First-principles data

compound, space group, system, functional, remark, result
2H-WS2, P63/mmc, C on S's site next to a vacancy of S, DFT-HSE06, -, binding energy (positive if they attract) (C_S(0) + v_S(0) → C_S–v_S(0)) 1.24 eV; binding energy (positive if they attract) (C_S(-1) + v_S(0) → C_S–v_S(-1)) 0.72 eV
zinc-blende BAs, -, arsenic–boron divacancy, DFT-HSE06, v_As–v_B(-1) can rearrange into a lower defect; v_As–v_B can rearrange into a lower defect; v_As(0) can rearrange into a lower defect, binding energy (positive if they attract) (Fermi level at mid-gap) 2.62 eV
A-La2O3, -, Si substitutional on La paired with an O self-interstitial, DFT-HSE06, the host may rearrange around Si_La–O_i(-3), binding energy (positive if they attract) (Si_La(-1) + O_i(-2) → Si_La–O_i(-3)) 0.56 eV
α-quartz GeO2, P3121, Al substitutional on Ge paired with a P substitutional on Ge, DFT-r2SCAN, -, binding energy (positive if they attract) (Al_Ge(0) + P_Ge(+1) → Al_Ge–P_Ge(+1)) 0.42 eV; binding energy (positive if they attract) (Al_Ge(-1) + P_Ge(+1) → Al_Ge–P_Ge(0)) 1.03 eV
zinc-blende Si0.5Ge0.5, -, "C substitutional on Si paired with a P substitutional on Ge, an ordered alloy", DFT-HSE06, C_Si–P_Ge(+1) can rearrange into a lower defect; C_Si(0) can rearrange into a lower defect, binding energy (positive if they attract) (Fermi level at the valence band's top) -0.49 eV; binding energy (positive if they attract) (Fermi level at mid-gap) -0.49 eV
ZnTe, F-43m, Cl on Te's site next to interstitial H, DFT-r2SCAN, -, binding energy (positive if they attract) (Cl_Te(+1) + H_i(+1) → Cl_Te–H_i(+2)) -0.28 eV; binding energy (positive if they attract) (Cl_Te(+1) + H_i(-1) → Cl_Te–H_i(0)) 1.19 eV
wurtzite AlN, P63mc, O on N's site next to Si on Al's site, DFT-HSE06, -, binding energy (positive if they attract) (Fermi level at the valence band's top) -1.11 eV; binding energy (positive if they attract) (Fermi level at mid-gap) -1.11 eV; binding energy (positive if they attract) (Fermi level at the conduction band's bottom) 1.44 eV; binding energy (positive if they attract) (between neutral defects) 2.16 eV
monoclinic HfO2, -, Ti substitutional on Hf paired with the F interstitial, DFT-HSE06, the host may rearrange around Ti_Hf–F_i(0); Ti_Hf–F_i can rearrange into a lower defect; the host may rearrange around F_i(0); F_i can rearrange into a lower defect, binding energy (positive if they attract) (between neutral defects) 0.23 eV
rock-salt MgO, -, F substitutional on O paired with the H interstitial, DFT-HSE06, -, binding energy (positive if they attract) (F_O(+1) + H_i(+1) → F_O–H_i(+2)) -0.38 eV; binding energy (positive if they attract) (F_O(+1) + H_i(-1) → F_O–H_i(0)) 1.90 eV
tetragonal rutile SnO2, -, O vacancy paired with the H interstitial, DFT-HSE06, -, binding energy (positive if they attract) (v_O(+2) + H_i(+1) → v_O–H_i(+3)) -0.60 eV
ordered Hf0.5Zr0.5O2, Pc, "Ga substitutional on Hf paired with a Si substitutional on Hf, an ordered alloy", PBE0, the host may rearrange around Ga_Hf–Si_Hf(+1), binding energy (positive if they attract) (Ga_Hf(0) + Si_Hf(+1) → Ga_Hf–Si_Hf(+1)) 0.45 eV
cubic In2O3, -, Si substitutional on In paired with the H interstitial, PBE0, -, binding energy (positive if they attract) (Si_In(+1) + H_i(+1) → Si_In–H_i(+2)) 0.31 eV